Compound & Symmetry & Theory & Result \\
\hline
PbHgSTe & Pmm2, no. 25 & SOGGA & lowest optical phonon at the zone centre (negative if imaginary) -34.64 cm⁻¹ \\
C12H19Cl3O2 & P21 & r2SCAN+rVV10 & bulk over shear modulus 1.68; longitudinal sound speed 3.42 km/s; transverse sound speed 1.97 km/s; mean sound speed 2.19 km/s; Debye temperature 308 K; minimum lattice thermal conductivity 0.91 W/(m K) \\